Calculated properties

Crystal	Symmetry	Functional	Remark	Result
V$_{2}$Cu$_{2}$C	R-3m, rhombohedral	HSE06 hybrid DFT	-	unit-cell volume (hexagonal axes, 15 atoms) 173.7 Å³; volume per atom 11.58 Å³
HfPd$_{4}$Pt$_{4}$	I4/mmm, tetragonal	r2SCAN meta-GGA	-	unit cell volume 279.2 Å³; number of formula units Z 2; volume per atom 15.51 Å³
CBr$_{3}$F$_{3}$Ge	C2/m, monoclinic	DFT-LDA	-	cell volume V 669.8 Å³; number of atoms in the cell 32
LaB$_{6}$	Pm-3m, cubic	PET-OMat-S (machine-learned potential)	-	unit cell volume 71.73 Å³; number of formula units Z 1; volume per atom 10.25 Å³
NbNi$_{2}$Cu	I4/mmm, tetragonal	r2SCAN meta-GGA	-	cell volume 99.28 Å³; number of formula units Z 2; volume per atom 12.41 Å³
Na$_{4}$H$_{3}$Cl	Pm-3m, cubic	GGA-PBEsol	-	unit cell volume (8 atoms) 137.5 Å³
CoAsS	P213	GGA-PBEsol	-	unit cell volume (Z = 4) 166.2 Å³; volume per atom 13.85 Å³
TbH$_{2}$O$_{2}$Cl	P2$_{1}$/m, monoclinic	MACE-MPA-0 (machine-learned potential)	not the ground state	volume of the unit cell (12 atoms) 147.3 Å³
IrTeS$_{2}$	C2/m, monoclinic	HISS	-	volume of the unit cell 168.0 Å³; number of formula units Z 2
V$_{2}$O$_{5}$	P2$_{1}$/c, monoclinic	r2SCAN+U	-	cell volume 375.8 Å³; number of formula units Z 4
Hf$_{3}$SSe$_{5}$	R3, rhombohedral	rev-vdW-DF2	-	cell volume V (hexagonal axes) 658.9 Å³; number of atoms in the cell 27; volume per atom 24.40 Å³
Ag$_{3}$Cu$_{2}$Pt$_{2}$	Fmmm, orthorhombic	EAM (force field)	doubtful: it relaxed to a cell whose proportions differ from the given one's by over 8%	volume of the unit cell (28 atoms) 408.1 Å³